Formula & Space group & Theory & Result \\
\hline
Pd7PtB4 & Cm & MACE-MPA-0 (machine-learned potential) & unit cell volume (Z = 2) 315.3 Å³; volume per atom 13.14 Å³ \\
AlNdO₃ perovskite & R3̄c & r²SCAN & unit cell volume (hexagonal axes) 318.3 Å³; number of atoms in the cell 30; volume per atom 10.61 Å³ \\
H2InCl5 & P1 & HSE06+D3(BJ) & unit cell volume 194.4 Å³; number of atoms in the cell 8 \\
LiNa₃Si₃B₉ & R3̄m & r²SCAN+rVV10 & unit cell volume (hexagonal axes, 96 atoms) 1210 Å³; volume per atom 12.60 Å³ \\
Sn₂Rh & I4/mcm & vdW-DF2 & unit cell volume (Z = 4) 273.8 Å³ \\
CdMg3O4 & R3m & PBEsol & unit cell volume (hexagonal axes) 309.9 Å³; number of formula units Z 3 \\
GdLaO₃ & R3c & r²SCAN & unit cell volume (hexagonal axes, 30 atoms) 487.8 Å³ \\
Zn₂MnRa₂As₂O₂ & I4/mmm & r²SCAN & unit cell volume 367.2 Å³; number of formula units Z 2 \\
GaIn₂As₃ & Imm2 & PBE & unit cell volume (12 atoms) 330.4 Å³; volume per atom 27.53 Å³ \\
B2 AlRu & Pm3̄m & r²SCAN & unit cell volume 26.52 Å³; number of atoms in the cell 2 \\
B3 AlSb & - & LDA & unit cell volume 227.0 Å³; number of formula units Z 4 \\
Nb8Mn5Fe3 & Pm-3m & PBEsol & unit cell volume (Z = 1) 222.0 Å³ \\
TlCu₂S₂ & I4/mmm & LDA & unit cell volume (10 atoms) 175.7 Å³ \\
CdZnSe2 & P3m1 & Stillinger-Weber (force field) & unit cell volume 100.3 Å³; number of formula units Z 1 \\
NbP₂ & P6/mmm & r²SCAN & unit cell volume (Z = 1) 44.27 Å³; volume per atom 14.76 Å³ \\
C₁₁H₁₄Cl₃NO₆ & P2₁ & r²SCAN+rVV10 & unit cell volume 709.8 Å³; number of formula units Z 2; volume per atom 10.14 Å³ \\
Sb₂TeSe₂ & R3m & HSE06+D3 & unit cell volume (hexagonal axes, Z = 3) 403.6 Å³ \\
Ru₂HfTe₆ & R3̄m & r²SCAN+rVV10 & unit cell volume (hexagonal axes, Z = 3) 741.4 Å³; volume per atom 27.46 Å³ \\
CaSrSb₂O₂Se₃ & Cm & SCAN & unit cell volume 412.8 Å³; number of formula units Z 2 \\
Cu₂CoAs₂O₈ & P1̄ & r²SCAN+U & unit cell volume 154.7 Å³; number of atoms in the cell 13; volume per atom 11.90 Å³ \\
MoNbZr & Imma & r²SCAN & unit cell volume 230.1 Å³; number of atoms in the cell 12; volume per atom 19.17 Å³ \\
Os₂Mo₃C & P4₁32 & r²SCAN & unit cell volume 322.6 Å³; number of formula units Z 4 \\
Cu2Br3I & P-6m2 & LDA & unit cell volume 151.3 Å³; number of atoms in the cell 6 \\
Cs2PuBr6 & Fm-3m & r²SCAN+rVV10 & unit cell volume 1311 Å³; number of formula units Z 4 \\
LuNiC2 & Amm2 & r²SCAN & unit cell volume 91.36 Å³; number of formula units Z 2 \\
Zr5TiGa2C2 & Amm2 & r²SCAN & unit cell volume (20 atoms) 345.0 Å³ \\
SnPt₂Pu₂ & P4/mbm & r²SCAN & unit cell volume (10 atoms) 228.0 Å³; volume per atom 22.80 Å³ \\
AgHV₂O₆ & R3 & vdW-DF-C09 & unit cell volume (hexagonal axes) 316.0 Å³; number of atoms in the cell 30; volume per atom 10.53 Å³ \\
NbAlSr₂O₆ & P4/mmm & PBE & unit cell volume 123.5 Å³; number of formula units Z 1; volume per atom 12.35 Å³ \\
NbPt4SSe9 & P3m1 & r²SCAN+rVV10 & unit cell volume 325.4 Å³; number of atoms in the cell 15 \\
Sc₂C & R3̄m & HSE06 & unit cell volume (hexagonal axes) 158.1 Å³; number of atoms in the cell 9 \\
Ga₂HgSeTe₃ & P1 & PET-OMat-S (machine-learned potential) & unit cell volume (Z = 1) 225.4 Å³; volume per atom 32.20 Å³ \\